Calculated properties

formula	symmetry	case	method	remark	result
hexagonal delafossite copper scandium oxide	-	at 300 kelvin	r2SCAN	-	cubic force at classical thermal amplitudes (% of harmonic) 18; 100 × τ_4ph⁻¹/τ_total⁻¹ for heat-carrying modes 12; coherence contribution to lattice thermal conductivity in percent 1
MgRuSn₄	I4/mcm	-	r2SCAN	-	Ru 4d electron count per atom (filled states) 7.6; mean energy of the filled ruthenium 4d states measured from the Fermi level -2.76 eV; Sn 5s electron count per atom (filled states) 1.5; mean energy of the filled tin 5s states measured from the Fermi level -7.68 eV; Sn 5p electron count per atom (filled states) 2.7; mean energy of the filled tin 5p states measured from the Fermi level -3.79 eV
CaMgSn	Pnma	electrons	HSE06 + spin-orbit coupling	-	absolute Seebeck coefficient S(T = 300 K) at doping level N = 1e+18 cm⁻³ -35 μV K⁻¹; absolute Seebeck coefficient S(T = 300 K) at doping level N = 1e+19 cm⁻³ -41 μV K⁻¹; absolute Seebeck coefficient S(T = 300 K) at doping level N = 1e+20 cm⁻³ -67 μV K⁻¹; absolute Seebeck coefficient S(T = 300 K) at doping level N = 1e+21 cm⁻³ -44 μV K⁻¹
YNbN₂	P6₃/mmc	holes	r2SCAN + spin-orbit coupling	The undoped crystal's own electrons and holes change the coefficient by 10 μV/K or more up to 10¹⁸ per cm³ at 300 K, up to 10¹⁹ at 600 K and up to 10²⁰ at 900 K, and the second set's often at heavier doping and lower temperature too. Those values hang on the gap, and on giving electrons and holes the same relaxation time. r2SCAN usually makes a gap too narrow. HSE06 gives these bands a gap of 0.35 eV	absolute Seebeck coefficient S(T = 600 K) at doping level N = 1e+18 cm⁻³ 31 μV K⁻¹; absolute Seebeck coefficient S(T = 600 K) at doping level N = 1e+19 cm⁻³ 92 μV K⁻¹; absolute Seebeck coefficient S(T = 600 K) at doping level N = 1e+20 cm⁻³ 73 μV K⁻¹